Cs2BaO2 (P-1, #2)
functional: TPSS
remark: doubtful: it includes the strain energy of another functional's geometry
formation energy: -1.6 eV/atom

BiCuP2Se6 (P-31c, #163)
functional: r2SCAN+rVV10
formation energy: -0.2 eV/atom

Ca2Fe3Sb(PO4)6 (R3, #146)
functional: r2SCAN+U
formation energy: -2.4 eV/atom

Al3PAs2 (I-4m2, #119)
functional: GGA-PBEsol
formation energy: -0.5 eV/atom